When Ag3AuAl4 (I4mm) is calculated with r²SCAN, the conventional cell volume (Z = 2) is 263.7 Å³.
We ran LDA on body-centered cubic sodium and found that its conventional cell volume (2 atoms) is 66.34 Å³.